Calculated properties

Q: What does r2SCAN+U give for orthorhombic BaCu(AsO4)F (space group No. 19) (temperature: 100) (remark: without scattering by spins)?
A: The lattice thermal conductivity in its best direction at 100 K by the Boltzmann equation in r2SCAN+U is 4.48 W/(m K), the mean lattice thermal conductivity with one isotope of each element at 100 K by the Boltzmann equation in r2SCAN+U is 3.88 W/(m K), the lattice thermal conductivity along a at 100 K by the Boltzmann equation in r2SCAN+U is 3.00 W/(m K), the lattice thermal conductivity along b at 100 K by the Boltzmann equation in r2SCAN+U is 4.10 W/(m K) and the lattice thermal conductivity along c at 100 K by the Boltzmann equation in r2SCAN+U is 4.48 W/(m K).